{"compound": "NaCuMgTe2", "space_group": "R3m", "method": "r²SCAN", "volume of the unit cell (hexagonal axes) [Å³]": 831.9, "number of atoms in the cell": 30}
{"compound": "TiNiGa", "space_group": "P-62m", "method": "GGA-PBEsol", "unit cell volume [Å³]": 121.5, "number of atoms in the cell": 9, "volume per atom [Å³]": 13.49}
{"compound": "Ca2Sn3As", "space_group": "Cm", "method": "r²SCAN", "unit cell volume [Å³]": 649.2, "number of formula units Z": 4}
{"compound": "CaSiAs2", "space_group": "I-42d", "method": "PET-MAD-S 1.6+D3(BJ) (machine-learned potential)", "unit-cell volume [Å³]": 376.7, "number of formula units Z": 4}
{"compound": "Cd3Hg2Se5", "space_group": "R3m", "method": "PET-OMAD-S (machine-learned potential)", "cell volume (hexagonal axes, 30 atoms) [Å³]": 852.0}
{"compound": "La3Ir2Zn", "space_group": "Pnma", "method": "r²SCAN", "conventional cell volume (24 atoms) [Å³]": 610.1}
{"compound": "NaGeBi", "space_group": "P63mc", "method": "PET-OMat-S (machine-learned potential)", "unit cell volume (Z = 2) [Å³]": 185.3}
{"compound": "Ta3AlC2 MAX phase", "method": "r²SCAN", "unit-cell volume (12 atoms) [Å³]": 158.8}
{"compound": "LaB2N3", "space_group": "P63/mcm", "method": "r²SCAN", "volume of the unit cell (Z = 2) [Å³]": 138.7}
{"compound": "PbCl2-type EuCl2", "method": "r2SCAN+rVV10", "unit-cell volume (12 atoms) [Å³]": 294.0}
{"compound": "Li2SrI4", "space_group": "Pnma", "method": "r2SCAN+rVV10", "unit cell volume [Å³]": 918.1, "number of atoms in the cell": 28}
{"compound": "Ga5AlN6", "space_group": "P31m", "method": "GGA-PBEsol", "volume of the unit cell (12 atoms) [Å³]": 134.6}
{"compound": "LaRuMnSi2", "space_group": "I-4m2", "method": "GGA-PBEsol", "unit-cell volume [Å³]": 170.4, "number of formula units Z": 2}
{"compound": "GaN", "method": "PBEsol+D3(BJ)", "volume of the conventional unit cell (4 atoms) [Å³]": 45.26}
{"compound": "Pb2EuAl3O8", "space_group": "Pn-3m", "method": "r²SCAN", "cell volume V (Z = 4) [Å³]": 855.7, "volume per atom [Å³]": 15.28}
{"compound": "rock-salt SrS", "space_group": "Fm-3m", "method": "GGA-PBEsol", "unit cell volume [Å³]": 213.5, "number of atoms in the cell": 8}